DFT results

crystal	space group	method	result
AuIrMo	P2_1/m	r²SCAN+rVV10	volume of the unit cell (Z = 2) 91.92 Å³; volume per atom 15.32 Å³
hR3-CaSi2	-	r2SCAN	volume of the unit cell (hexagonal axes, Z = 3) 201.7 Å³
SnCs2F6	P-3m1	PBEsol	volume of the unit cell 171.1 Å³; number of atoms in the cell 9
Fe2CrO4	P41	r²SCAN+U	volume of the unit cell 296.0 Å³; number of atoms in the cell 28; volume per atom 10.57 Å³
CeLi2N2	P-3m1	PBE	volume of the unit cell 60.90 Å³; number of atoms in the cell 5
YAuRu2O6	P1	r2SCAN	volume of the unit cell 1041 Å³; number of atoms in the cell 80
Li2TiF6	P-31m	TM	volume of the unit cell 89.33 Å³; number of atoms in the cell 9; volume per atom 9.926 Å³
PbCd2S2Te	I-4m2	PBEsol	volume of the unit cell (Z = 2) 373.0 Å³; volume per atom 31.08 Å³